DFT results

r²SCAN+U run on hexagonal tungsten bronze ferric fluoride, absolute temperature 600 K finished: lattice thermal conductivity (a) = 1.9 W/(m K), lattice thermal conductivity (b) = 1.8 W/(m K), lattice thermal conductivity (c) = 2.4 W/(m K)
DFT-r2SCAN run on SrMg₂Ga₂N₄ (Cm), absolute temperature 600 K finished: lattice thermal conductivity (a) = 3.4 W/(m K), lattice thermal conductivity (b) = 6.2 W/(m K), lattice thermal conductivity (c) = 3.3 W/(m K)
r²SCAN+rVV10 run on Sr₃SnSe₄ (Pmm2), absolute temperature 300 K finished: lattice thermal conductivity = 3.1 W/(m K), isotopically pure lattice thermal conductivity = 3.2 W/(m K), lattice thermal conductivity in 100 nm grains = 2.6 W/(m K), lattice thermal diffusivity = 2.3 mm²/s, isochoric heat capacity = 1.35 MJ/(m³ K), heat capacity weighted anharmonic linewidth percent of frequency = 3.0
DFT-r2SCAN run on Ba2Ge (Pnma), at 300 K finished: lattice thermal conductivity = 0.82 W/(m K), isotopically pure lattice thermal conductivity = 0.83 W/(m K), lattice thermal conductivity in 100 nm grains = 0.67 W/(m K), lattice thermal diffusivity = 0.78 mm²/s, isochoric heat capacity = 1.05 MJ/(m³ K), heat capacity weighted anharmonic linewidth percent of frequency = 3.3
DFT-r2SCAN run on TlAgZnF₆ (P-31c), absolute temperature 300 K finished: lattice thermal conductivity = 0.94 W/(m K), isotopically pure lattice thermal conductivity = 0.94 W/(m K), lattice thermal conductivity in 100 nm grains = 0.87 W/(m K), lattice thermal diffusivity = 0.38 mm²/s, isochoric heat capacity = 2.48 MJ/(m³ K), heat capacity weighted anharmonic linewidth percent of frequency = 7.9
r²SCAN+U run on La₂CoInO₆ (P2₁/c), absolute temperature 300 K finished: lattice thermal conductivity (a) = 4.5 W/(m K), lattice thermal conductivity (b) = 3.9 W/(m K), lattice thermal conductivity (c) = 4.6 W/(m K)
DFT-r2SCAN run on platinum diphosphide (PtP₂) (Pnnm), absolute temperature 300 K finished: lattice thermal conductivity (a) = 66 W/(m K), lattice thermal conductivity (b) = 72 W/(m K), lattice thermal conductivity (c) = 94 W/(m K); vs experiment: PtP2 (Pa-3): thermal conductivity 0.26 W/(cm K) (polycrystal, 300 K, hot-pressed sample), thermal conductivity 0.26 W/(cm K) (polycrystal, 300 K, hot-pressed)
r²SCAN+U run on FeP₃O₁₁ (C2/c), absolute temperature 600 K finished: lattice thermal conductivity = 1.5 W/(m K), isotopically pure lattice thermal conductivity = 1.5 W/(m K), lattice thermal conductivity in 100 nm grains = 1.4 W/(m K), lattice thermal diffusivity = 0.57 mm²/s, isochoric heat capacity = 2.63 MJ/(m³ K), heat capacity weighted anharmonic linewidth percent of frequency = 4.6
r²SCAN+rVV10 run on SrMgSe2 (R-3m), at 300 K finished: lattice thermal conductivity (a) = 3.3 W/(m K), lattice thermal conductivity (b) = 3.3 W/(m K), lattice thermal conductivity (c) = 4.9 W/(m K)
DFT-r2SCAN run on BaCaGaF7 (P2/c), at 300 K finished: lattice thermal conductivity = 1.2 W/(m K), isotopically pure lattice thermal conductivity = 1.3 W/(m K), lattice thermal conductivity in 100 nm grains = 1.1 W/(m K), lattice thermal diffusivity = 0.49 mm²/s, isochoric heat capacity = 2.56 MJ/(m³ K), heat capacity weighted anharmonic linewidth percent of frequency = 4.6
DFT-r2SCAN run on zeta-dimanganese nitride, absolute temperature 300 K (remark: These force constants put the top of the spectrum at 523 cm⁻¹, where frozen waves give 577, so the fit is doubtful; metallic, and in good metals electrons carry most of the heat; the lattice part leaves out scattering by electrons, so may be too high) finished: lattice thermal conductivity = 11 W/(m K), isotopically pure lattice thermal conductivity = 11 W/(m K), lattice thermal conductivity in 100 nm grains = 8.0 W/(m K), lattice thermal diffusivity = 3.5 mm²/s, isochoric heat capacity = 3.16 MJ/(m³ K), heat capacity weighted anharmonic linewidth percent of frequency = 0.84
r²SCAN+rVV10 run on GeS (P21/m), at 300 K finished: lattice thermal conductivity (a) = 3.4 W/(m K), lattice thermal conductivity (b) = 7.9 W/(m K), lattice thermal conductivity (c) = 2.1 W/(m K); vs experiment: GeS (Pnma): thermal conductivity 2 W/(m K) (single crystal, 298 K, approximate)
DFT-r2SCAN run on ZnGa2O4 (Imma), at 300 K finished: lattice thermal conductivity (a) = 20 W/(m K), lattice thermal conductivity (b) = 21 W/(m K), lattice thermal conductivity (c) = 19 W/(m K); vs experiment: ZnGa2O4 (spinel, Fd-3m): thermal conductivity 22.1 W/(m K) (single crystal, 298 K)
DFT-r2SCAN run on MgZnGeO4 (P4122), at 600 K finished: lattice thermal conductivity (a) = 5.8 W/(m K), lattice thermal conductivity (b) = 5.8 W/(m K), lattice thermal conductivity (c) = 6.2 W/(m K)
r²SCAN+rVV10 run on HgIn₄P₄S (R3m), absolute temperature 600 K finished: lattice thermal conductivity (a) = 2.6 W/(m K), lattice thermal conductivity (b) = 2.6 W/(m K), lattice thermal conductivity (c) = 0.73 W/(m K)
DFT-r2SCAN run on wurtz-stannite Li₂CdGeS₄, absolute temperature 600 K finished: lattice thermal conductivity (a) = 2.8 W/(m K), lattice thermal conductivity (b) = 1.6 W/(m K), lattice thermal conductivity (c) = 2.3 W/(m K)
DFT-r2SCAN run on FeAl₂Se₃S (P1), absolute temperature 600 K finished: lattice thermal conductivity = 3.3 W/(m K), isotopically pure lattice thermal conductivity = 3.4 W/(m K), lattice thermal conductivity in 100 nm grains = 2.2 W/(m K), lattice thermal diffusivity = 2.0 mm²/s, isochoric heat capacity = 1.70 MJ/(m³ K), heat capacity weighted anharmonic linewidth percent of frequency = 2.4
r²SCAN+rVV10 run on Sr3In2P4 (Pnnm), at 300 K finished: lattice thermal conductivity = 3.0 W/(m K), isotopically pure lattice thermal conductivity = 3.0 W/(m K), lattice thermal conductivity in 100 nm grains = 2.0 W/(m K), lattice thermal diffusivity = 2.1 mm²/s, isochoric heat capacity = 1.46 MJ/(m³ K), heat capacity weighted anharmonic linewidth percent of frequency = 1.6
r²SCAN+U run on BaNi(PO₄)₂ (P-3), absolute temperature 300 K finished: lattice thermal conductivity (a) = 6.0 W/(m K), lattice thermal conductivity (b) = 6.0 W/(m K), lattice thermal conductivity (c) = 2.5 W/(m K)
r²SCAN+U run on Mg₂FePtO₆ (R3), absolute temperature 300 K finished: lattice thermal conductivity = 9.2 W/(m K), isotopically pure lattice thermal conductivity = 9.2 W/(m K), lattice thermal conductivity in 100 nm grains = 5.3 W/(m K), lattice thermal diffusivity = 3.1 mm²/s, isochoric heat capacity = 3.00 MJ/(m³ K), heat capacity weighted anharmonic linewidth percent of frequency = 1.6
DFT-r2SCAN run on Zn₂NI (Pnma), absolute temperature 300 K finished: lattice thermal conductivity = 1.6 W/(m K), isotopically pure lattice thermal conductivity = 1.8 W/(m K), lattice thermal conductivity in 100 nm grains = 1.5 W/(m K), lattice thermal diffusivity = 0.92 mm²/s, isochoric heat capacity = 1.78 MJ/(m³ K), heat capacity weighted anharmonic linewidth percent of frequency = 5.2
DFT-r2SCAN run on Sr₂HoNbO₆ (P2₁/c), absolute temperature 600 K finished: lattice thermal conductivity (a) = 1.7 W/(m K), lattice thermal conductivity (b) = 1.6 W/(m K), lattice thermal conductivity (c) = 1.7 W/(m K)
r²SCAN+U run on CrBO3 (R-3c), at 300 K finished: lattice thermal conductivity = 49 W/(m K), isotopically pure lattice thermal conductivity = 51 W/(m K), lattice thermal conductivity in 100 nm grains = 26 W/(m K), lattice thermal diffusivity = 18 mm²/s, isochoric heat capacity = 2.81 MJ/(m³ K), heat capacity weighted anharmonic linewidth percent of frequency = 0.53
r²SCAN+U run on FeSnF6 (P-1), at 300 K finished: lattice thermal conductivity (a) = 3.5 W/(m K), lattice thermal conductivity (b) = 3.7 W/(m K), lattice thermal conductivity (c) = 4.4 W/(m K)